Calculated properties

| formula | space group | theory | result |
|---|---|---|---|
| Cu6TiO8 | I422 | r²SCAN+U | cell volume V 372.9 Å³; number of atoms in the cell 30 |
| Zr6C5As2 | P-3m1 | r2SCAN meta-GGA | cell volume 191.8 Å³; number of atoms in the cell 13 |
| Zn2Pt4Ti3 | C2/m | r2SCAN meta-GGA | cell volume V 281.5 Å³; number of atoms in the cell 18; volume per atom 15.64 Å³ |
| V4BeO9 | P4/n | r²SCAN+U | volume of the conventional unit cell (Z = 2) 314.7 Å³ |